Simulation summary

With PBE, we obtain for K<sub>2</sub>CaXeO<sub>6</sub> [Fm-3m, No. 225] an E<sub>f</sub> of -0.86 eV per atom.